tetragonal scandium orthotantalate (ScTaO4) (I-4m2, tetragonal)
functional: PET-MAD, harmonic (on a structure that the potential relaxed and DFT didn't)
first phononic band gap edge ratio from a machine-learned interatomic potential (upper/lower, 1 when there is no gap): 1
zero-point energy from a machine-learned potential: 68.5 meV per atom
MLIP vibrational entropy S_vib at 298 K: 113.4 J/(mol K)
constant-volume heat capacity CV at 298 K (MLIP, harmonic approximation): 112.8 J/(mol K)

Lu2ScPd3As3 (Amm2)
functional: a learned potential, quasi-harmonic to first order, at constant pressure, on a structure that the potential relaxed and DFT didn't
heat capacity at constant pressure at 300 K by a learned potential: 219.6 J/(mol K)

tetragonal RhSmSi3 (I4mm, tetragonal)
functional: PBEsol, quasi-harmonic to first order, at constant pressure, with the electrons' part, if any
Cp at room temperature (PBEsol): 114.0 J/(mol K)

tetragonal ordered InSb0.5As0.5 (P-4m2, tetragonal)
functional: PET-OMAD-S (machine-learned potential)
average linear thermal expansion coefficient at room temperature: 4.732 ppm/°C
mean Gruneisen parameter ⟨γ⟩ (300 K): 0.513
CP(T = 300 K): 48.12 J/(mol K)
entropy (298.15 K): 83.72 J/(mol K)

niobium metal (Nb)
functional: PET-OMAD-S (machine-learned potential)
average linear thermal expansion coefficient at room temperature: 8.324 ppm/°C
mean Gruneisen parameter ⟨γ⟩ (300 K): 1.619
CP(T = 300 K): 24.30 J/(mol K)
entropy (298.15 K): 37.41 J/(mol K)
experiment: linear thermal expansion coefficient 7.2 10⁻⁶/K, Grüneisen parameter 1.58, heat capacity 24.7 J/(mol K) (single crystal, 298 K), standard entropy 36.4 J/(mol K) (bcc, 298.15 K)

tetragonal ULi3O4 (I4/mmm, tetragonal)
functional: PBEsol, harmonic
ZPE (PBEsol): 58.0 meV per atom
vibrational contribution to the entropy at T = 298 K from DFT-PBEsol: 168.0 J/(mol K)
isochoric heat capacity at T = 298 K from harmonic lattice dynamics (DFT-PBEsol): 162.4 J/(mol K)

tetragonal Sn2Zr5Sc (I4/mmm, tetragonal)
functional: PBEsol, quasi-harmonic to first order, at constant pressure, with the electrons' part, if any
Cp at room temperature (PBEsol): 200.8 J/(mol K)

LaPdO3 (Pnma)
functional: PBEsol+DMFT at 600 K
magnetic-ion PDOS normalized to the total DOS at the poorer DMFT gap edge (0 when the gap is absent or determined by a wide band): 0.0 %
electronic heat capacity coefficient by DMFT: 6.0 mJ/(mol K²)

tetragonal GaAgSiS4 (I-4, tetragonal)
functional: PBEsol, quasi-harmonic to first order, at constant pressure, with the electrons' part, if any
Cp at room temperature (PBEsol): 153.3 J/(mol K)

BiInTe2 (R-3m), temperature: 300
functional: PET-OMAD, anharmonic (SCPH), at 300 K (on a structure that the potential relaxed and DFT didn't)
SCPH atomic volume at room temperature using a machine learning interatomic potential: 32.48 Å³/atom
MLP-based SCPH phonon entropy Sph at room temperature: 210.4 J/(mol K)

calcia (CaO)
functional: DFT-PBE
average linear thermal expansion coefficient at room temperature: 13.05 ppm/°C
mean Gruneisen parameter ⟨γ⟩ (300 K): 1.651
CP(T = 300 K): 43.48 J/(mol K)
entropy (298.15 K): 41.98 J/(mol K)
experiment: linear thermal expansion coefficient 13 10⁻⁶/K (ceramic, 298 to 673 K, 96.3% dense), Grüneisen parameter 1.19, heat capacity 42.18 J/(mol K) (300 K), standard entropy 38.1 J/(mol K) (cubic, 298 K)

tetragonal VTaH3 (P4/nmm, tetragonal), element: H
functional: PET-OMat, harmonic, at constant volume, on a structure that the potential relaxed and DFT didn't
constant-volume heat capacity CV at 298 K (MLIP, harmonic approximation): 53.0 J/(mol K)

monoclinic ThGeF8 (Cm, monoclinic)
functional: PET-MAD, quasi-harmonic to first order, at constant pressure, on a structure that the potential relaxed and DFT didn't
heat capacity at constant pressure at 300 K by a learned potential: 208 J/(mol K)

BaAuSb (P63/mmc)
functional: r²SCAN+rVV10, harmonic
entropy of lattice vibrations at 298 K at the r2SCAN level: 147.3 J/(mol K)
lowest phonon frequency at cell-doubling wave vectors from r2SCAN (negative values denote imaginary modes): 31 cm^-1
ω_max(Γ) (r2SCAN, no LO-TO splitting): 137 cm^-1
avg. phonon freq. (DFT, r2SCAN): 87 cm^-1
zero-point energy (r2SCAN): 16.2 meV per atom
ω_upper/ω_lower of the lowest phonon gap (r2SCAN, 1 if none): 1.12

Pa3Co3Sb4 (I-43d), element: Sb
functional: r²SCAN+rVV10, harmonic
ω_upper/ω_lower of the lowest phonon gap (r2SCAN, 1 if none): 1.11
zero-point energy (r2SCAN): 26.8 meV per atom
entropy of lattice vibrations at 298 K at the r2SCAN level: 366 J/(mol K)
antimony phonon band centre ωav (r2SCAN): 150 cm^-1
Sb-sublattice mean force constant at the r2SCAN level: 175 N/m
r2SCAN rms vibrational amplitude of Sb per Cartesian direction at 0 K: 0.0326 angstrom

rhombohedral dysprosium oxide fluoride (DyOF) (R-3m, rhombohedral)
functional: PBEsol, harmonic
vibrational contribution to the entropy at T = 298 K from DFT-PBEsol: 69.0 J/(mol K)
PBEsol frequency of the softest cell-doubling mode (negative values denote imaginary modes): 59 cm^-1
ω_max(Γ) (PBEsol, no NAC): 487 cm^-1
average phonon frequency (PBEsol): 288 cm^-1
ZPE (PBEsol): 53.6 meV per atom
PBEsol first phonon gap edge ratio (upper/lower, 1 if gapless): 1